Simulation summary

Crystal	Symmetry	Method	Result
MgAg2GeS4	I-42m	vdW-DF2	cell volume V 402.1 Å³; number of formula units Z 2
Sr3Ga2As4	C2/c	r²SCAN+rVV10	cell volume V (Z = 4) 960.5 Å³; volume per atom 26.68 Å³
Zn2SSe	P3m1	r²SCAN	cell volume V (12 atoms) 253.4 Å³
IrCuAl3	P3m1	PBE	cell volume V 78.30 Å³; number of atoms in the cell 5; volume per atom 15.66 Å³
Na2ZnO2	Ibam	PBE	cell volume V (20 atoms) 276.2 Å³
Mg4Nb2O9	P63/m	HSE06	cell volume V 330.6 Å³; number of atoms in the cell 30
sodium niobium oxide	Pmc21	r²SCAN	cell volume V (Z = 4) 237.8 Å³; volume per atom 11.89 Å³
GaSF	P3m1	PET-MAD-S 1.6+D3(BJ) (machine-learned potential)	cell volume V (3 atoms) 57.34 Å³; volume per atom 19.11 Å³
CsAuS	Cmcm	PBEsol	cell volume V 388.5 Å³; number of formula units Z 4
CsHf10RhZn3Bi4	P4mm	r²SCAN+rVV10	cell volume V (19 atoms) 463.2 Å³
CON2S2	P-1	r²SCAN+D4	cell volume V (Z = 2) 200.2 Å³; volume per atom 16.68 Å³
CaSnS2	P4/mmm	PBEsol	cell volume V (Z = 1) 92.52 Å³